DFT results

r2SCAN+rVV10 run on Ba5La3S8 in R-3m finished: C11 = 102 GPa, C12 = 32.0 GPa, C13 = 45.8 GPa, C33 = 90.8 GPa, C44 = 47.8 GPa, C14 = -18.9 GPa
r2SCAN+U run on CaFe2(PO4)2(OH) in Pbam finished: C11 = 159 GPa, C12 = 75.6 GPa, C13 = 53.1 GPa, C22 = 209 GPa, C23 = 78.1 GPa, C33 = 214 GPa
r²SCAN run on Mg13Mn in C2/m finished: C11 = 66.0 GPa, C12 = 29.1 GPa, C13 = 28.6 GPa, C22 = 58.0 GPa, C23 = 27.0 GPa, C33 = 63.6 GPa
r²SCAN run on ZnGa6Sn2 in C2/m finished: C44 = 1.2 GPa, C55 = 5.9 GPa, C66 = 6.0 GPa, C15 = 2.8 GPa, C25 = 5.9 GPa, C35 = -2.2 GPa
r²SCAN run on SrCu5P2 in Immm finished: C11 = 162 GPa, C12 = 61.6 GPa, C13 = 73.0 GPa, C22 = 225 GPa, C23 = 48.3 GPa, C33 = 197 GPa
r2SCAN+U run on Co3Mn3Ti2O16 in Cm finished: C11 = 294 GPa, C12 = 97.6 GPa, C13 = 96.8 GPa, C22 = 301 GPa, C23 = 95.8 GPa, C33 = 217 GPa
r2SCAN+U run on Fe2Mo3O12 in P-1 finished: C11 = 121 GPa, C12 = 19.8 GPa, C13 = 51.5 GPa, C22 = 68.7 GPa, C23 = 46.8 GPa, C33 = 111 GPa
r²SCAN run on Mn4SnSe8 in R-3m finished: C11 = 85.5 GPa, C12 = 22.3 GPa, C13 = 17.2 GPa, C33 = 39.1 GPa, C44 = 19.6 GPa, C14 = -3.8 GPa
r2SCAN+U run on CuCr3(PO4)4 in Pm finished: C46 = 4.1 GPa
r²SCAN run on AgAlGe2O6 in C2/c finished: C44 = 14.3 GPa, C55 = 32.5 GPa, C66 = 37.2 GPa, C15 = 12.1 GPa, C25 = 9.9 GPa, C35 = 20.9 GPa
r2SCAN+U and HSE06 run on Ca2CoWO6 in R3 finished: C15 = -2.1 GPa
r²SCAN run on Ni3Cu2Ga2 in C2/m finished: C11 = 271 GPa, C12 = 160 GPa, C13 = 105 GPa, C22 = 233 GPa, C23 = 116 GPa, C33 = 248 GPa
r²SCAN run on PdInF6 in P-1 finished: C11 = 47.6 GPa, C12 = 10.9 GPa, C13 = 27.2 GPa, C22 = 53.2 GPa, C23 = 37.7 GPa, C33 = 79.9 GPa
r2SCAN+rVV10 run on KZnSb in P-6m2 finished: C11 = 95.2 GPa, C12 = 29.3 GPa, C13 = 5.9 GPa, C33 = 37.7 GPa, C44 = 11.3 GPa
r²SCAN run on Bi2O3(SeO4) in P1 finished: C11 = 78.9 GPa, C12 = 43.1 GPa, C13 = 26.0 GPa, C22 = 79.3 GPa, C23 = 32.8 GPa, C33 = 89.2 GPa
r2SCAN+U run on Mn2FeTi3(PO4)6 in R3 finished: C15 = -1.7 GPa